r2SCAN meta-GGA gives Ru2Rh5Pt5 (space group C2/m) a Fermi-level DOS including spin-orbit effects of 1.28 per eV per atom and a cohesive energy with SOC of 5.36 eV atom⁻¹.
r2SCAN meta-GGA gives Ti8CN4 (space group P-4m2, no. 115) a mass density of 4.93 g/cm³, a signed distance to the hull of all other phases (positive above) of 55 meV/atom, an atomization energy per atom of 6.38 eV atom⁻¹ and a N(E_F) of 0.56 per eV per atom.
r²SCAN+rVV10 with HSE06 band edges gives substitutional Li on the Zn site (Li(Zn)) in ordered Hg0.5Zn0.5Se (space group Pna2_1, no. 33) (at the chemical potential limit most favorable to the defect) a defect formation energy at mid-gap of 0.28 eV.
GGA-PBEsol gives TiNb3Fe4Al16 (space group P4/mmm, no. 123) a bulk modulus B_0 of 138 GPa.
r2SCAN meta-GGA gives Ba5(BO3)3Br (space group C222_1, no. 20) a refractive index for polarisation parallel to the a-axis of 1.787, a refractive index for light polarized along the b axis of 1.773 and a refractive index for polarisation parallel to the c-axis of 1.769.
r2SCAN meta-GGA gives the (111) surface of YNiB4 (space group I4/mmm) (ending in 3 B over 4 B) a WF of 4.2 eV.
r²SCAN+rVV10 gives C20H17O2P (space group Cc, no. 9) an electron effective mass along [001] of 1.8 m0 and an electron effective mass m_e* along the b direction of 36 m0.
PET-MAD-S 1.6 (machine-learned potential) gives MgAu2ZnIn (space group P3m1, no. 156) an elastic stiffness constant C44 of 15.84 GPa, a Poisson's ratio (Voigt–Reuss–Hill average) of 0.361, a speed of sound (longitudinal, polycrystalline) of 3.388 km s⁻¹, a transverse sound velocity v_t of the polycrystalline aggregate of 1.580 km s⁻¹ and a Debye temperature (elastic) of 196.6 K.
PET-MAD-S 1.6 (machine-learned potential) gives hafnium digermanide (space group Cmcm, no. 63) a softest optical mode frequency at q = 0 (negative if unstable) of 73.48 cm^-1.
r2SCAN meta-GGA gives ScOsH5 (space group Cmcm, no. 63) an average QTAIM charge of Sc of 1.87 e, an average QTAIM charge of Os of 0.12 e and an average QTAIM charge of H of -0.40 e.
HSE06 hybrid DFT predicts that C12H14N2O3S (space group P-1, no. 2) has a computed band gap of 3.3 eV.
r²SCAN+U gives Cu2FeAlO4 (space group P-3m1) a cell volume per atom of 11 Å^3/atom.
r2SCAN meta-GGA predicts that VCrIr6 (space group P-6m2, no. 187) has a Bader volume averaged over V sites of 8.4 Å^3, a Bader volume averaged over Cr sites of 8.7 Å^3 and a Bader volume averaged over Ir sites of 15.5 Å^3.
r2SCAN meta-GGA predicts that Fr2KYbF6 (space group Fm-3m, no. 225) has a magnetic moment per atom of 0.1 Bohr magnetons per atom.
HSE06 hybrid DFT predicts that ordered RbAlSn0.5Si0.5 (space group P4mm, no. 99) has a computed E_gap with SO coupling of 0.00 eV.
GGA-PBEsol gives Cu2ZnO4 (space group I4_1/a, no. 88) ((001) in-plane biaxial strain of -1.2%) (remark: doubtful) an electron effective mass of 2.14 m0.
r²SCAN+rVV10 predicts that YAg(100) [Pm-3m] deposited on ScBO3(10-14) [R-3c] (remark: this method failed a lab check: work of separation) has an interface separation energy of 1.58 J/m2.
r2SCAN meta-GGA gives LaRu2Ge2 (space group I4/mmm) a density of states at the Fermi energy of 0.38 per eV per atom.
r2SCAN meta-GGA predicts that Sc3Ti2N4(201) surface (space group C2/m, no. 12) has a surface energy of 1.9 J/m2.
a dielectric-dependent hybrid with spin–orbit coupling gives β-AlIn0.25Ga0.75O3/β-Ga2O3 on β-Al0.75Ga1.25O3(010) a barrier height for electrons going from β-AlIn0.25Ga0.75O3 to β-Ga2O3 of -0.649 eV, a computed band gap of β-AlIn0.25Ga0.75O3 of 5.870 eV and a computed band gap of β-Ga2O3 of 5.204 eV.
r2SCAN meta-GGA predicts that Ti2MnPt (space group P4/mmm) has an absorptive part of the interband relative permittivity at 0.5 eV of 88, an absorptive part of the interband relative permittivity at 0.75 eV of 61, an absorptive part of the interband relative permittivity at 1 eV of 39, an absorptive part of the interband relative permittivity at 1.25 eV of 23, an absorptive part of the interband relative permittivity at 1.5 eV of 17 and an absorptive part of the interband relative permittivity at 2 eV of 14.
r2SCAN meta-GGA gives the In 3d core level of CaFe2O4-type strontium indate (reference: indium, in space group 139) a core-level-to-VBM binding energy difference of 442.36 eV, a core-level shift of -1.54 eV, an initial-state BE shift of -3.22 eV and a final-state part of the XPS binding energy shift of 1.68 eV.
r2SCAN meta-GGA gives Sn-119 Mossbauer data on SrMgAl2Sn (space group Imm2, no. 44) a tin isomer shift referenced to SnO2 or CaSnO3 of 1.85 mm/s, a nuclear quadrupole splitting of Sn of 1.15 mm/s, a principal EFG component V_zz at the Sn site of -13.8 ×10²¹ V/m² and a η_Q(Sn) of 0.20.
r2SCAN meta-GGA gives SrRu2Zn2B (space group P4/mmm) a Ru 4d electron count per atom (filled states) of 7.7, a centre of gravity of the occupied Ru 4d states with respect to the Fermi energy of -2.06 eV, a Zn 3d electron count per atom (filled states) of 10, a centre of gravity of the occupied Zn 3d states with respect to the Fermi energy of -6.90 eV, a B 2p electron count per atom (filled states) of 2.5 and a centre of gravity of the occupied B 2p states with respect to the Fermi energy of -3.07 eV.